DFT results

Crystal, Space group, Case, Method, Remark, Result
Pm-3m ZrRh3(100) deposited on I4/m Hf5Te4(110), -, -, r²SCAN+rVV10, -, work of separation 2.75 J/m²; shortest interatomic distance across the interface 2.44 Å; contact potential difference Φ(ZrRh3) − Φ(Hf5Te4) 1.33 eV
Bi3Ba8Sb2, "Cmmm, No. 65", -, r²SCAN+rVV10, -, N(E_F) with SOC 0.23 per eV per atom
ScCsS2, "R-3m, No. 166", -, r²SCAN, -, E_f -1.97 eV/atom
Sc2HfRh3Si3, Amm2, -, r²SCAN, -, N(E_F) with SOC 0.48 per eV per atom; cohesive energy including spin-orbit coupling 5.99 eV/atom
ReSr2NaO6, "P21/c, No. 14", -, r²SCAN, -, average volume per atom 13.5 A^3/atom
tetragonal SnO, -, "Co dopant on a Sn site (Co_Sn), substituted fraction x = 1/16", LDA, -, density of electronic states g(E) within roughly 0.4 eV on either side of the Fermi level 0.198 states/eV per atom; spin polarisation of the electronic states near the Fermi level -55.42 %; net magnetic moment of the simulation cell (spin only) 2.835 Bohr magnetons; largest atomic spin magnetic moment 2.275 Bohr magnetons
Bi4O4Se3, "Amm2, No. 38", -, r²SCAN with spin–orbit coupling, "The undoped crystal's own electrons and holes change the coefficient by 10 μV/K or more up to 10¹⁹ per cm³ at 600 K and up to 10¹⁹ at 900 K, and the second set's often at heavier doping and lower temperature too. Those values hang on the gap, and on giving electrons and holes the same relaxation time. r2SCAN usually makes a gap too narrow. HSE06 gives these bands a gap of 0.71 eV", intrinsic electrical conductivity in the a direction divided by the relaxation time at 300 K 0.0012 ×10¹⁸ per Ω m s; intrinsic electrical conductivity in the a direction divided by the relaxation time at 600 K 0.12 ×10¹⁸ per Ω m s; intrinsic electrical conductivity in the a direction divided by the relaxation time at 900 K 0.69 ×10¹⁸ per Ω m s; undoped electrical conductivity over relaxation time along the b axis at 300 K 0.0025 ×10¹⁸ per Ω m s; undoped electrical conductivity over relaxation time along the b axis at 600 K 0.27 ×10¹⁸ per Ω m s; undoped electrical conductivity over relaxation time along the b axis at 900 K 1.6 ×10¹⁸ per Ω m s
C4H3N3O4Zn, Pca21, -, r²SCAN+rVV10, -, N 2p orbital occupancy per atom 3.1; VBM-referenced center of mass of the occupied N 2p partial DOS -5.24 eV; H 1s orbital occupancy per atom 0.7; VBM-referenced center of mass of the occupied H 1s partial DOS -6.00 eV